First-principles data

Mg₂ZnSe₂S in Cmc2₁, Er_{Zn}, in the growth regime where the defect forms most readily; r²SCAN with HSE06 band edges (remark: further charges may be stable); formation energy with Fermi level at valence band top (charge +1) -1.09 eV; formation energy with Fermi level at valence band top (charge 0) 2.22 eV; formation energy with Fermi level at valence band top (charge -1) 5.98 eV
Tm(OH)₂Cl in P2₁/m, absolute temperature 300 K; r²SCAN+rVV10; frequency below which heat is carried (50%) 56 cm-1; frequency below which heat is carried (90%) 162 cm-1
CaHfN₂ in I4̄2d; DFT (PBEsol); elastic Debye temperature 273.1 K
Y4FeRuNi2 in I4/mmm, -2.25% biaxial strain in the (110) plane, other dimensions held; DFT (PBEsol); calculated band gap 0.00 eV
C₁₃H₉CoNO₅ in C2/c; r²SCAN+rVV10; energy above hull 252 meV/atom; cohesive energy 5.31 eV/atom; density 1.72 g/cm³
Co₂Pt in P3̄m1, +2% biaxial strain parallel to (0001), zero out-of-plane strain; r2SCAN meta-GGA; density of states within about 0.2 eV of the Fermi level 0.760 states/eV per atom; mean Fermi velocity 4.187 10⁵ m/s; spin polarisation near the Fermi level -60.51 %; largest spin moment on one atom 2.098 μB
PbCPH₆Br₃ in Pm; r²SCAN+rVV10 shifted to the HSE06 gap; refractive index at 589 nm (at 36° from a) 2.21; refractive index at 589 nm (along b) 2.26; refractive index at 589 nm (at 31° from c) 2.30
BaYMn₄P₄ in P4/mmm; rMS-RPBEl (remark: doubtful); energy of formation -0.84 eV per atom
CuAl₃PN₅ in P4̄2₁m; r²SCAN+rVV10; bulk modulus 220 GPa
HfTi₃C₃N in P2₁/m, (101) face; r2SCAN meta-GGA (remark: on (101), N next to Hf, H to C); energy of NH3's fragments side by side in r2SCAN -0.82 eV
Ti15IrS32 in R3m; r2SCAN meta-GGA; density 3.44 g/cm³; energy above competing phases 32 meV/atom; cohesive energy 4.99 eV/atom; states at Fermi level 0.19 per eV per atom
Ta₄Co₇RuAl₄ in P4̄3m; HSE06 hybrid DFT; net moment 0.44 μB per atom
cubic gold(100)/tetragonal palladium sulfide (001) stack; r²SCAN+rVV10 with HSE06 band edges (remark: this method failed a lab check: a barrier's change between two metals on one substrate); electron barrier -0.06 eV; hole barrier 0.94 eV
Pnma NiSi(001) on I-42m Zr3GeO8(001); r²SCAN+rVV10 with HSE06 band edges (remark: this method failed a lab check: a barrier's change between two metals on one substrate); electron barrier 0.85 eV; hole barrier 4.87 eV
CmRe₂O₈ in Fm3̄m; HSE06 hybrid DFT; calculated band gap 0.00 eV
KPbNpCl₆ in P3̄1c; r²SCAN+U; magnetisation 0.15 T